DFT results

| Compound | Symmetry | System | Functional | Remark | Result |
|---|---|---|---|---|---|
| trigonal GeSi10C | P3m1, #156 | (0001) in-plane biaxial strain of -3% | SOGGA | - | volume 18 Å³ per atom |
| orthorhombic Mg-Nb-Rh compound Mg5NbRh6 | Cmmm, #65 | - | r2SCAN | - | elastic constant (C11) 245 GPa; elastic constant (C12) 86.3 GPa; elastic constant (C13) 99.5 GPa; elastic constant (C22) 242 GPa; elastic constant (C23) 98.1 GPa; elastic constant (C33) 220 GPa |
| monoclinic La-In-Bi compound La2In5Bi5 | C2/m, #12 | - | r²SCAN+rVV10 | - | colour CIELAB (L*) 84; colour CIELAB (a*) 0.00; colour CIELAB (b*) 1; colour CIELAB (C*) 1 |
| orthorhombic HfSe2 (hafnium diselenide) | Pnma, #62 | - | r²SCAN+D3(BJ) | - | energy of formation -1.3 eV per atom |
| trigonal Ca5O4(OH)2 | P-3m1, #164 | - | r²SCAN + SOC | - | valence spin splitting 0.00 meV; valence spin splitting coefficient α 0.00 eV Å; conduction spin splitting 0.00 meV; conduction spin splitting coefficient α 0.00 eV Å |
| cubic Ti-Bi compound Ti3Bi | Pm-3n, #223 | - | r2SCAN | - | absorption of a small sphere in water (400 to 700 nm) 17 μm²/μm³; absorption of a small sphere in water (700 to 1350 nm) 4.4 μm²/μm³ |
| orthorhombic BaSm2S4 (barium samarium sulfide) | Pnma, #62 | T = 600 K | r²SCAN+rVV10 | - | median speed (heat carriers along the worst direction) 1.4 km/s; median lifetime (heat carriers along the worst direction) 9.0 ps |
| monoclinic K2MgHfSe4 (potassium magnesium hafnium selenide) | P2/m, #10 | - | HSE06 | - | theoretical least direct gap 1.79 eV; theoretical band gap with spin-orbit coupling 1.64 eV; theoretical least direct gap with spin-orbit coupling 1.64 eV |
| minium (red lead) | - | conduction-band electrons | HSE06 + SOC | - | Seebeck coefficient at 600 K (doping 1e+18 per cm³) -456 μV/K; Seebeck coefficient at 600 K (doping 1e+19 per cm³) -263 μV/K; Seebeck coefficient at 600 K (doping 1e+20 per cm³) -102 μV/K |
| orthorhombic NbFeGe (niobium iron germanide) | Pnma, #62 | - | r2SCAN | - | resistivity times mean free path along worst axis 28.0 ×10⁻¹⁶ Ω m² |
| willemite (zinc silicate) | - | point defect Ga_{Si} | the study of a defect (r²SCAN, along one configuration coordinate) | - | width of the defect's emission band at half its height, at 300 K 0.62 eV; defect's Huang-Rhys factor 18.2 |
| cubic Na6CaI8 (sodium calcium iodide) | Fm-3m, #225 | - | r²SCAN+rVV10 | - | rms displacement along one axis at 298 K (Na) 0.177 Å; rms displacement along one axis at 298 K (Ca) 0.150 Å; rms displacement along one axis at 298 K (I) 0.152 Å |
| orthorhombic MgTa2S4 (magnesium tantalum sulfide) | Pnnm, #58 | (100) facet | r2SCAN | - | surface energy 0.8 J/m² |
| trigonal La-Ni-Sn compound La9Ni2Sn3 | P-3m1, #164 | - | PET-OMat-S (machine-learned potential) | - | elastic constant C44 16.53 GPa; Poisson's ratio (Hill average) 0.304; longitudinal speed of sound in a polycrystal 3.049 km/s; transverse speed of sound in a polycrystal 1.618 km/s; elastic Debye temperature 170.8 K |
| melt-quenched amorphous Al–Si–O (25 at.% Al, 12.5 at.% Si and 62.5 at.% O) | - | point defect As_{Al}, site-averaged | HSE06 | this method missed its lab check; a learned potential made the glass; HSE06 spreads holes too much in silica | vertical level above valence band (charge -1 to 0) 2.23 eV; vertical level below conduction band (charge -1 to 0) 3.50 eV |
| 6H-SiC (000-1) contacted by TiN | - | - | r2SCAN | - | interface energy 1.04 J/m² |
| BaAg2Ga3 | P6/mmm | - | HSE06 | - | volume 22 Å³ per atom |
| cubic CdPo (cadmium polonide) | F-43m, #216 | conduction-band electrons | HSE06 + SOC | - | Seebeck coefficient at 600 K (doping 1e+18 per cm³) -63 μV/K; Seebeck coefficient at 600 K (doping 1e+19 per cm³) -91 μV/K |
| trigonal Pb3S2Te | P-3m1, #164 | - | CHGNet 0.3.0 (machine-learned potential) | - | volume 30 Å³ per atom |
| orthorhombic Sc2Zn3Ge3 (scandium zinc germanide) | Pmmm, #47 | - | r2SCAN | - | mean Bader basin volume (Sc) 11.0 Å³; mean Bader basin volume (Zn) 16.1 Å³; mean Bader basin volume (Ge) 21.0 Å³ |
| monoclinic Co3TiS5 (cobalt titanium sulfide) | P2_1/c, #14 | - | r²SCAN+rVV10 | - | net moment 0.0 μB per atom |
| monoclinic La-Rh-Au compound La3RhAu2 | C2/m, #12 | - | r2SCAN | - | field gradient Vzz (Rh) -2.22 ×10²¹ V/m²; field gradient's asymmetry (Rh) 0.29 |
| C5Ge4Si3 | P3m1 | - | HSE06 | - | theoretical band gap 0.0 eV |
| tetragonal Ti-V-Fe-Ru compound TiVFeRu | P4mm, #99 | - | r2SCAN | - | permittivity at 633 nm (ε1) 10; permittivity at 633 nm (ε2) 29 |
| triclinic C22H22Cl2CuN2O8S2 | P-1, #2 | - | r²SCAN+rVV10 | - | site moments (N) 0.05 μB; site moments (Cu) 0.56 μB; site moments (S) 0.06 μB |
| trigonal ordered CrSe0.5S1.5 | P3m1, #156 | T = 600 K | r²SCAN+rVV10 | - | median speed (heat carriers along the worst direction) 1.7 km/s; median lifetime (heat carriers along the worst direction) 30 ps |
| tetragonal ordered CuIn0.5Al0.5S2 | I-42m, #121 | under uniaxial strain of -4.5% in the [001] direction | HSE06 | - | lattice constant a 5.516 Å; lattice constant c 10.38 Å; density 4.177 g/cm³; mean distance to the nearest neighbour 2.304 Å; shortest distance from S to its first shell of neighbours 2.264 Å; longest distance from S to its first shell of neighbours 2.479 Å |
| tetragonal Ca-La-In compound Ca2LaIn9 | P4/mmm, #123 | - | r2SCAN | - | reflectance (450 nm) 78 %; reflectance (550 nm) 80 %; reflectance (633 nm) 80 %; reflectance (650 nm) 81 % |
| tetragonal ordered Ba0.5Ca0.5RhN | P-4m2, #115 | - | r2SCAN | - | quadrupole coupling size (N) 2.36 MHz; highest NQR line (N) 1.81 MHz |
| Pm-3m LuPd (110) deposited on Ama2 Sr2GeSe4 (010) | - | - | r²SCAN+rVV10 | - | shortest distance across 2.49 Å; interface dipole 0.75 eV |
| hexagonal V4C3S | P6_3/mmc, #194 | - | r2SCAN | - | net moment 0.0 μB per atom |
| CrPtF6 | P-1 | spins ferromagnetic | r2SCAN | - | largest spin moment on one atom 2.730 μB |